Crystal, Symmetry, Functional, Remark, Result
CdCu2SnTe3Se, Cm, HSE06 hybrid DFT, -, volume of the unit cell (16 atoms) 464.2 Å³
Cd4Zn2S3Te3, "Cm, #8", DFT (PBEsol), -, cell volume V 644.3 Å³; number of atoms in the cell 24; volume per atom 26.85 Å³
Ba2ZrPbO6, "I4/m, #87", PET-OMAD-S (machine-learned potential), -, conventional cell volume 301.7 Å³; number of atoms in the cell 20
BaCuPSe4, "I-4, #82", SevenNet-l3i5 (machine-learned potential), -, unit-cell volume 429.0 Å³; number of formula units Z 2
Hg3Zn3Se4Te2, "P3m1, #156", SOGGA, -, unit cell volume 324.6 Å³; number of atoms in the cell 12
IrCo5, "P-62m, #189", DFT (PBEsol), -, cell volume V 66.19 Å³; number of atoms in the cell 6
Li3Ag2F10, "Cmm2, #35", r2SCAN meta-GGA, -, unit cell volume 395.7 Å³; number of formula units Z 2
ZnAl2SeS3, "Cm, #8", r2SCAN meta-GGA, -, unit cell volume 301.4 Å³; number of atoms in the cell 14; volume per atom 21.53 Å³
HoCO2N, "Cc, #9", r2SCAN meta-GGA, -, volume of the unit cell 228.4 Å³; number of formula units Z 4
ZnCl2, "I-42d, #122", DFT (PBE), doubtful, unit cell volume 343.7 Å³; number of atoms in the cell 12; volume per atom 28.64 Å³
rock-salt RbBr, Fm-3m, r2SCAN meta-GGA, -, unit cell volume 332.3 Å³; number of atoms in the cell 8
Au2BiGaO4, "P-3m1, #164", DFT (PBEsol), -, unit cell volume 115.6 Å³; number of formula units Z 1
high-temperature cubic RbClO4, -, r2SCAN meta-GGA, -, cell volume V (Z = 4) 441.4 Å³
Nb2OsB2, "P4/mnc, #128", r2SCAN meta-GGA, -, unit-cell volume 238.8 Å³; number of atoms in the cell 20
La2CoIn8, "P4/mmm, #123", r2SCAN meta-GGA, -, volume of the conventional unit cell (11 atoms) 272.3 Å³; volume per atom 24.76 Å³
Cr3Si-type V3As, -, DFT (PBE), -, unit cell volume 105.9 Å³; number of atoms in the cell 8
B2 PtAl, -, rVV10, -, conventional cell volume (Z = 1) 30.03 Å³; volume per atom 15.02 Å³
Li3Sm3ZrSe8, R-3m, r2SCAN+rVV10, -, cell volume V (hexagonal axes) 1109 Å³; number of atoms in the cell 45
CdNi2, "Pnma, #62", MACE-MPA-0 (machine-learned potential), -, cell volume (Z = 4) 166.0 Å³
BiScO3, "R3c, #161", r2SCAN meta-GGA, -, "volume of the unit cell (hexagonal axes, 30 atoms) 413.7 Å³"
Li4CrN3, Cmce, r2SCAN meta-GGA, -, unit cell volume 599.0 Å³; number of atoms in the cell 64
RhCo, "P-3m1, #164", PW91, -, unit-cell volume (6 atoms) 76.27 Å³
Ca5VO6, "C2/m, #12", r2SCAN+U, -, cell volume (Z = 2) 313.2 Å³; volume per atom 13.05 Å³
SrPdGe3, "I4mm, #107", PET-OMat-S (machine-learned potential), -, unit cell volume (Z = 2) 212.7 Å³
BaSrScFeO6, "F-43m, #216", TM, -, cell volume V 497.1 Å³; number of atoms in the cell 40
MnGeAs2, I-42d, DFT (PBE), -, unit cell volume (16 atoms) 378.2 Å³
YZr, "Pbcm, #57", DFT (PBEsol), -, unit cell volume 214.1 Å³; number of atoms in the cell 8
WSi, "Cmmm, #65", PET-OMat-S (machine-learned potential), -, volume of the unit cell (4 atoms) 58.40 Å³
Na2MgNb4O8, "P2/m, #10", r2SCAN meta-GGA, -, volume of the unit cell 164.8 Å³; number of formula units Z 1
CuAu-ordered In0.5Ga0.5Sb, -, SevenNet-l3i5 (machine-learned potential), -, conventional cell volume 132.4 Å³; number of atoms in the cell 4
MgCu4P2, "P42/mnm, #136", PET-OMAD-S (machine-learned potential), -, unit cell volume 185.7 Å³; number of formula units Z 2; volume per atom 13.27 Å³
chalcopyrite AgAlSe2, I-42d, B1WC, -, volume of the conventional unit cell 382.7 Å³; number of formula units Z 4